Cu2BeSiTe4 (I-42m) / HSE06 / volume of the unit cell (Z = 2) 403.0 Å³
Mn2LuGe2 (#139) / r2SCAN / conventional cell volume 172.5 Å³ / number of atoms in the cell 10
CoEuCa2O5 (#99) / r2SCAN / conventional cell volume (9 atoms) 110.6 Å³
BaSnO2 (P4mm) / LDA / conventional cell volume 69.15 Å³ / number of atoms in the cell 4 / volume per atom 17.29 Å³
CdBaSb2 (#129) / LC-ωPBE / cell volume V (8 atoms) 250.7 Å³
RuHf2 (#164) / PBEsol / volume of the unit cell (Z = 2) 106.9 Å³
Sc3As2S (Immm) / PBEsol / unit cell volume (12 atoms) 226.9 Å³
Ta6AlSn (Pm-3) / PBEsol / conventional cell volume (Z = 1) 141.4 Å³